Task: estimate the r2SCAN meta-GGA result for ordered Mg₀.₅Zn₀.₅Se₀.₅Te₀.₅ (R3m, rhombohedral).
Answer: unit cell volume (hexagonal axes, 12 atoms) 331.6 Å³

Q: What does DFT (PBEsol) give for MgGeAsP (I2₁2₁2₁, orthorhombic)?
A: The unit cell volume is 371.5 Å³, the number of atoms in the cell is 16 and the volume per atom is 23.22 Å³.

Q: What does MACE-MPA-0 (machine-learned potential) give for osmium (P6₃/mmc, hexagonal)?
A: The unit cell volume (2 atoms) is 28.48 Å³ and the volume per atom is 14.24 Å³.

Task: estimate the r2SCAN+D3(BJ) result for ordered Hf₀.₇₅Zr₀.₂₅Se₂ (R3̄m, rhombohedral).
Answer: unit cell volume (hexagonal axes) 930.0 Å³ and number of atoms in the cell 36

Q: What does r2SCAN+rVV10 give for Zr₃AlN (Cmcm, orthorhombic)?
A: The unit cell volume (20 atoms) is 347.7 Å³ and the volume per atom is 17.38 Å³.

Q: What does r2SCAN meta-GGA give for LaAu5 (F-43m)?
A: The unit cell volume is 489.4 Å³ and the number of atoms in the cell is 24.

Q: What does DFT (PBEsol) give for CuAu-ordered In₀.₅Ga₀.₅Sb?
A: The unit cell volume (4 atoms) is 126.3 Å³.

Task: estimate the rVV10 result for Zr₂TiS₆ (C2/m, monoclinic).
Answer: unit cell volume (Z = 2) 395.6 Å³

Task: estimate the r2SCAN+U result for PaPuO₄ (R3̄m, rhombohedral).
Answer: unit cell volume (hexagonal axes) 245.9 Å³ and number of formula units Z 3

Q: What does r2SCAN meta-GGA give for TiGeO₄ (I4̄, tetragonal)?
A: The unit cell volume (12 atoms) is 246.0 Å³.

Q: What does r2SCAN meta-GGA give for SrAsF (Cmcm, orthorhombic)?
A: The unit cell volume is 249.6 Å³ and the number of formula units Z is 4.

Q: What does r2SCAN+rVV10 give for Ba₂TeI₂ (R3̄m, rhombohedral)?
A: The unit cell volume (hexagonal axes, Z = 3) is 716.2 Å³ and the volume per atom is 47.75 Å³.